Formula  Space group  Functional  max. abs. magnetic moment per V atom (within atomic spheres) [μB]  max. abs. magnetic moment per Cu atom (within atomic spheres) [μB]
Cu3V2F12·12H2O  P-1, No. 2  HSE  1.53  0.81